DFT results

| crystal | symmetry | system | functional | result |
|---|---|---|---|---|
| Cm₂SnS₅ | Pbam | - | r2SCAN | hole mass (along a) 0.65 m_e; hole mass (along c) 1.3 m_e; hole mass (along b) 1.8 m_e |
| magnesium boron nitride | P4/mmm | gold dopant on a magnesium site (5-fold site), 1-in-24 replacement | r2SCAN | largest spin moment on one atom 0.153 μB |
| RbGdZnSe3 | Cmcm | - | HSE06 | computed band gap 3.03 eV |
| LiTcO₂F₄ | P-42₁m | - | r2SCAN+rVV10 shifted to the HSE06 gap | refractive index at long wavelengths 1.92; electronic permittivity 3.68; refractive index at 589 nm 1.98; birefringence at long wavelengths 0.029; birefringence at 589 nm 0.036; Abbe number 20 |
| NdTl | Pm-3m | - | r2SCAN | plasma energy 3.5 eV; root mean square Fermi speed 0.46 ×10⁶ m/s; states of both spins at Fermi level 0.67 per eV per atom; electron phonon coupling lambda 0.28; transport electron phonon coupling 0.42; phonon energy below which half of the transport coupling lies 6.4 meV |
| CaIrZnSn | C2/m | - | r2SCAN | colour CIELAB (L*) 76; colour CIELAB (a*) 5; colour CIELAB (b*) 3; colour CIELAB (C*) 6 |
| ZrV3Co2 | Fmm2 | - | PBEsol | transverse speed of sound in a polycrystal 2.463 km/s; elastic Debye temperature 348.2 K |
| P4/nmm NaMgAs(101) on Pnma SnS(100) | - | - | r2SCAN+rVV10 with HSE06 band edges | valence offset (film less substrate) 0.208 eV; conduction offset (film less substrate) 0.735 eV |